r2SCAN+rVV10 shifted to the HSE06 gap gives K2AcBiS4 (space group P2/m) a refractive index at long wavelengths of 2.40, an electronic permittivity of 5.75, a refractive index at 589 nm of 2.58, a birefringence at long wavelengths of 0.191, a birefringence at 589 nm of 0.266 and a Abbe number of 9.6.